Sn4Y3Sr2 (P21/c, monoclinic) | r2SCAN | Sn–Sn nearest-neighbor distance: 3.00 Å | minimum yttrium–tin bond distance d_min: 3.12 Å | minimum strontium–tin bond distance d_min: 3.38 Å
Li2MoP2O8 (Cc, monoclinic) | r2SCAN+U | electron DOS effective mass: 11 m₀ | conduction band effective density of states Nc at 300 K: 9.8e+20 cm⁻³ | E(next same-spin CB) − E(lowest CB): 0.00 eV | energy offset to the CBM of the other spin channel: 1.18 eV | hole effective mass mh*: 4.5 m₀ | mdh*: 4.3 m₀
ScCoF5 (C2/c, monoclinic) | r2SCAN+U | Vzz at the Co nucleus: 7.28 ×10²¹ V/m² | EFG asymmetry parameter η at the Co site: 0.83 | magnitude of e²qQ/h at the Co site: 73.9 MHz | highest zero-field quadrupole resonance frequency of the Co nuclei: 14.7 MHz | Vzz at the Sc nucleus: 4.12 ×10²¹ V/m² | EFG asymmetry parameter η at the Sc site: 0.32
Zr2BaAs2O (P4/mmm, tetragonal) | r2SCAN | formation enthalpy: -1.85 eV atom⁻¹